Calculated properties

| crystal | space group | case | method | result |
|---|---|---|---|---|
| Pt3Ga4 | C2/m, monoclinic | - | r²SCAN | bulk modulus B 91 GPa |
| Sb4S3 | Pnma | - | r²SCAN+D4 | maximum zone-center phonon frequency without the nonanalytic correction 342 cm⁻¹; wavenumber of the most intense infrared absorption band 336 cm⁻¹; fraction of the total IR intensity in the strongest line 22 %; band strength A of the most intense infrared absorption 178 km/mol per formula unit; volume-normalized sum of all IR mode intensities 3.64 km/mol per Å³ |
| C8H12I2N4Se2 | P-1, triclinic | - | r²SCAN+rVV10 | hole mass along an axis tilted 13° from [01−1] 2.9 m0; valence-band hole effective mass at an angle of 18° to a 6.6 m0; hole mass along an axis tilted 7° from [1−1−1] 18 m0 |
| MnAl6 | Cmcm | Cu substituting for Mn, 1 in 4 | HSE | DOS near E_F (about ±0.4 eV) 0.258 states/eV per atom |
| CaMnRhGe2 | I-4m2, tetragonal | - | r²SCAN | Mn 3d orbital occupancy per atom 5.6; normalized first moment of the occupied Mn 3d projected density of states about E_F -2.87 eV; Rh 4d orbital occupancy per atom 8.5; normalized first moment of the occupied Rh 4d projected density of states about E_F -2.69 eV; Ge 4s orbital occupancy per atom 1.5; normalized first moment of the occupied Ge 4s projected density of states about E_F -9.05 eV |
| Hf6RuIr5 | P2/m, monoclinic | - | r²SCAN | 450 nm reflectance 44 %; 550 nm reflectance 50 %; 633 nm reflectance 54 %; 650 nm reflectance 54 % |
| Rb2PuTa2O7 | I4/mmm | - | r²SCAN+U | atomic volume 15.1 Å^3/atom |
| film of hexagonal HfB2(0001) on InSe(0001) (P63/mmc) | - | - | r²SCAN+rVV10 | shortest nearest-neighbour distance across the interface 2.57 Å; interface dipole potential step ΔV -0.21 eV |